{"formula": "NaMgIn2", "sg": "P4/mmm, no. 123", "xc": "r2SCAN", "cell volume (4 atoms) [Å³]": 97.24}
{"formula": "chalcopyrite copper aluminium disulphide", "xc": "PBE", "cell volume [Å³]": 301.4, "number of atoms in the cell": 16, "volume per atom [Å³]": 18.84}
{"formula": "HfZr2TiO8", "sg": "Amm2, no. 38", "xc": "MACE-MPA-0+D3(BJ) (machine-learned potential)", "cell volume [Å³]": 265.7, "number of formula units Z": 2, "volume per atom [Å³]": 11.07}
{"formula": "Nb2Co2GaSb", "sg": "I-42d, no. 122", "xc": "r2SCAN+rVV10", "cell volume (24 atoms) [Å³]": 389.3}
{"formula": "TiMo5", "sg": "P2/m, no. 10", "xc": "MACE-MPA-0 (machine-learned potential)", "cell volume [Å³]": 94.57, "number of formula units Z": 1, "volume per atom [Å³]": 15.76}
{"formula": "LiLaCdSb2", "sg": "Pmmm, no. 47", "xc": "PBEsol", "cell volume (5 atoms) [Å³]": 126.2}
{"formula": "WMoS3Te", "sg": "P3m1", "xc": "optPBE-vdW", "cell volume [Å³]": 123.5, "number of formula units Z": 1, "volume per atom [Å³]": 20.58}
{"formula": "NaAu2Al2", "sg": "P4/nmm, no. 129", "xc": "r2SCAN", "cell volume (10 atoms) [Å³]": 200.7}
{"formula": "K2BaNi2TeO9", "sg": "P63/mmc, no. 194", "xc": "r2SCAN+U", "cell volume [Å³]": 426.3, "number of atoms in the cell": 30}
{"formula": "Pd4Co3CuO8", "sg": "R-3m, no. 166", "xc": "CHGNet 0.3.0 (machine-learned potential)", "cell volume (hexagonal axes) [Å³]": 525.2, "number of atoms in the cell": 48}
{"formula": "α-NaFeO2-type SrHfN2", "xc": "PET-MAD-S 1.6 (machine-learned potential)", "cell volume (hexagonal axes) [Å³]": 169.8, "number of formula units Z": 3}
{"formula": "B2 IrAl", "sg": "Pm-3m, no. 221", "xc": "r2SCAN", "cell volume (2 atoms) [Å³]": 26.84, "volume per atom [Å³]": 13.42}
{"formula": "Sc6Bi2SbSe3", "sg": "C2/m", "xc": "PET-OMat-S (machine-learned potential)", "cell volume (24 atoms) [Å³]": 564.8, "volume per atom [Å³]": 23.53}
{"formula": "MgCd2Te3", "sg": "P3m1", "xc": "PET-OMAD-S (machine-learned potential)", "cell volume (6 atoms) [Å³]": 203.6}
{"formula": "Ca2Si3C", "sg": "R32, no. 155", "xc": "PBE", "cell volume (hexagonal axes, Z = 6) [Å³]": 647.5}
{"formula": "Hf2Pb", "sg": "Cmcm, no. 63", "xc": "MACE-MPA-0 (machine-learned potential)", "cell volume [Å³]": 271.7, "number of formula units Z": 4}
{"formula": "HfCoGe2Si2", "sg": "R3m, no. 160", "xc": "r2SCAN+rVV10", "cell volume (hexagonal axes) [Å³]": 286.7, "number of atoms in the cell": 18}
{"formula": "La2PbHfO6", "sg": "P4/mmm, no. 123", "xc": "PBEsol", "cell volume [Å³]": 150.8, "number of formula units Z": 1}
{"formula": "Ag2HgSiS4", "sg": "Pmn21", "xc": "PBEsol", "cell volume (Z = 2) [Å³]": 346.5, "volume per atom [Å³]": 21.66}
{"formula": "Y3Te5", "sg": "Pmmm, no. 47", "xc": "r2SCAN+rVV10", "cell volume [Å³]": 245.4, "number of formula units Z": 1}
{"formula": "trihafnium tetranitride", "sg": "I-43d, no. 220", "xc": "PBEsol", "cell volume [Å³]": 427.5, "number of atoms in the cell": 28}
{"formula": "Fe3CoPdNi", "sg": "Cm, no. 8", "xc": "PET-OMat-S (machine-learned potential)", "cell volume (12 atoms) [Å³]": 145.8}
{"formula": "alpha-stannous sulfide", "sg": "Pnma, no. 62", "xc": "LDA", "cell volume (8 atoms) [Å³]": 183.9}
{"formula": "Na3BaCa2BiSb2", "sg": "Amm2, no. 38", "xc": "r2SCAN+rVV10", "cell volume (18 atoms) [Å³]": 557.6, "volume per atom [Å³]": 30.98}